{"formula": "wurtzite CdO", "sg": "P63mc", "xc": "HSE06, harmonic", "E_ZPE from HSE06 phonons [meV/atom]": 47.7, "minimum phonon frequency over cell-doubling q-points from HSE06 (negative values denote imaginary frequencies) [cm^-1]": 47, "highest phonon wavenumber from the HSE06 hybrid functional [cm^-1]": 484, "HSE06-calculated single-axis √⟨u²⟩ of O at T = 0 K [Å]": 0.0583, "HSE06 mean force constant of O [N/m]": 151, "HSE06-calculated single-axis √⟨u²⟩ of O at T = 298 K [Å]": 0.106}